When Ga$_2$O$_3$ (space group Ia-3) is calculated with NEVPT2, the Cr³⁺ ⁴T2 band energy is 2.236 eV and the ⁴A2→⁴T1(F) transition energy of Cr³⁺ is 3.27 eV.